compound, space group, theory, remark, result
orthorhombic Cu₂NiTeO₆, "I2₁2₁2₁, No. 24", r2SCAN+U, -, mean electron mass 6.10 electron masses
hexagonal Eu₅Bi₃, "P6₃/mcm, No. 193", r2SCAN+rVV10, -, mean Bader basin volume (Eu) 26.1 Å³; mean Bader basin volume (Bi) 48.4 Å³
monoclinic Cs₃Na₂NpS₆, "C2/m, No. 12", DFT-HSE06, -, computed band gap 1.75 eV
monoclinic CsV₂SbO₈, "P2₁/c, No. 14", DFT-r2SCAN, -, energy of formation -2.26 eV per atom
Fe2TiO5, Cmc21, "r2SCAN+U, by a search for non-collinear orders", -, net moment with spins free to turn 0.00 μB per formula unit
rhombohedral Mg₁₃Ir₃, "R3̄c, No. 167", DFT-r2SCAN, -, states at the Fermi level 0.52 per eV per atom
hexagonal HfW₂AlC₂, "P6₃/mmc, No. 194", DFT-PBEsol, -, energy of formation -0.42 eV per atom
I4/mmm ZrAl3(001) on P-3m1 Rb2PtC2(10-10), -, r2SCAN+rVV10, this method failed a lab check: work of separation, work of separation 0.36 J/m²